{"formula": "Fe3Pt", "sg": "P4/mmm", "xc": "r2SCAN", "volume of the unit cell (8 atoms) [Å³]": 103.0, "volume per atom [Å³]": 12.87}